DFT results

| crystal | space group | system | theory | remark | result |
|---|---|---|---|---|---|
| diamond cubic Si | - | fluorine interstitial defect complexed with a fluorine interstitial defect | r2SCAN | - | (2+/0) thermodynamic transition level above the valence band edge -0.25 eV |
| normal spinel Mg2TiO4 | Fd-3m | Nb on Ti's site | r2SCAN with HSE06 band edges | - | (0/1-) thermodynamic transition level above the valence band edge 5.74 eV |
| M'-LuTaO4 | P2/c | Lu on Ta's site | r2SCAN with HSE06 band edges | further charges may be stable | (1-/2-) thermodynamic transition level above the valence band edge 1.75 eV; (1-/2-) thermodynamic transition level below the conduction band edge 4.00 eV |
| Mg4SSe3 | Pmn2_1, orthorhombic | fluorine-on-sulfur substitution | r2SCAN+rVV10 with HSE06 band edges | - | (1+/0) thermodynamic transition level above the valence band edge 2.93 eV; (1+/0) thermodynamic transition level below the conduction band edge 0.93 eV; (0/1-) thermodynamic transition level above the valence band edge 3.33 eV; (0/1-) thermodynamic transition level below the conduction band edge 0.53 eV |
| InO6Sr2Ta | C2/m, monoclinic | tantalum monovacancy | HSE06 | - | (1+/1-) thermodynamic transition level above the valence band edge 1.63 eV; (1+/1-) thermodynamic transition level below the conduction band edge 4.09 eV; (1-/3-) thermodynamic transition level above the valence band edge 2.26 eV; (1-/3-) thermodynamic transition level below the conduction band edge 3.46 eV |
| B2K2O6Zr | R-3m, rhombohedral | zirconium monovacancy | HSE06 | - | (2-/4-) thermodynamic transition level above the valence band edge 2.50 eV; (2-/4-) thermodynamic transition level below the conduction band edge 2.79 eV |
| alpha-N4Si3 | - | hydrogen-on-nitrogen substitution, Wyckoff position 2a (0, 0, 0.29) | r2SCAN with HSE06 band edges | further charges may be stable | (2+/0) thermodynamic transition level above the valence band edge 1.71 eV; (2+/0) thermodynamic transition level below the conduction band edge 4.42 eV; (0/1-) thermodynamic transition level above the valence band edge 4.25 eV; (0/1-) thermodynamic transition level below the conduction band edge 1.88 eV; (1-/2-) thermodynamic transition level above the valence band edge 4.32 eV; (1-/2-) thermodynamic transition level below the conduction band edge 1.82 eV |
| PS4Sb | P-1, triclinic | nitrogen-on-sulfur substitution, 2i position, fractional coordinates 0.45, 0.08, 0.7 | r2SCAN+rVV10 with HSE06 band edges | further charges may be stable | (0/1-) thermodynamic transition level above the valence band edge 0.61 eV; (0/1-) thermodynamic transition level below the conduction band edge 2.13 eV |